Calculated properties

With DFT (r2SCAN), we obtain for Mo₂O₈SnW (space group C2/m) a ΔE_f of -2.04 eV atom⁻¹.
Calculations on Br₃InZn (space group P1) with r2SCAN+rVV10 yield a cell volume per atom of 31.0 Å³/atom.
With DFT (r2SCAN), we obtain for CoPdTiZn (space group P4mm) a Re(ε) at 633 nm of 6.5 and an ε″(633 nm) of 25.
Calculations on alpha-Fe₆Ga₅ with r2SCAN+DMFT at 600 K with a fixed double counting yield a magnetic-ion PDOS normalized to the total DOS at the poorer DMFT gap edge (0 when the gap is absent or determined by a wide band) of 0.00 % and an average long-lived magnetic moment of the Fe atoms from DMFT of 1.46 Bohr magnetons.
With hybrid DFT (HSE06), we obtain for NiO₃Ti (space group P1) a calculated minimum direct energy gap of 2.92 eV.
Calculations on AlAs₂Ga₅Sb₄ (space group P3m1) with MACE-MPA-0 (machine-learned potential) yield a minimum optical phonon frequency ω_min at the Γ point (imaginary modes negative) of 29.42 cm-1.
With r2SCAN shifted to the HSE06 gap, we obtain for As₂InK₃O₈ (space group C2/m) a refractive index extrapolated to infinite wavelength of 1.68, an electronic contribution to the dielectric constant of 2.83, a refractive index n (λ = 589 nm) of 1.70, an optical birefringence (λ → ∞) of 0.016, a birefringence value (Δn) at λ = 589 nm of 0.016 and an Abbe number (ν_d) of 48.
With DFT (r2SCAN), we obtain for La8PtAu2 (space group C2/m) a compression modulus of 41 GPa.
With r2SCAN+rVV10, we obtain for AlInMgS₄ (space group Imma) a cell volume per atom of 20.2 Å³/atom.
With DFT (r2SCAN), we obtain for Na₃O₃SV (space group R3c) (absolute temperature 300 K) a frequency below which phonons contribute 50% of κ_L in 100 nm grains of 55 cm-1 and a frequency below which phonons contribute 90% of κ_L in 100 nm grains of 207 cm-1.
Calculations on Cl₅CoTl₃ (space group I4/mcm) with r2SCAN+U+rVV10 yield a ΔE_f of -1.13 eV atom⁻¹.
Calculations on a (011̄2) slab of InRu₄Zr₃ (space group R3̄m) (a half-occupied layer of Ru termination above ZrIn, 2 Ru and 2 Zr) with DFT (r2SCAN) yield a vacuum work function of 4.08 eV.
Calculations on Bi₂SSe₂ (space group R3̄m) with DD-RSH-CAM yield a calculated direct band gap of 0.755 eV.
Calculations on F₈HgK₂Pb (space group P2/m) with DFT (r2SCAN) yield a ΔE_f of -2.35 eV atom⁻¹.
With r2SCAN+rVV10, we obtain for rutile-type RuO₂(101) grown on loellingite FeAs₂(010) a shortest nearest-neighbour distance across the interface of 1.77 Å and an interface dipole potential of 0.49 eV.
With r2SCAN+D3(BJ)-ATM, we obtain for substitutional sulfur on the oxygen site (site 2 of 3) in Cu₃O₅Sr₂ (space group Cmmm) (substituted fraction x = 1/20) a substitution energy of 2.28 eV.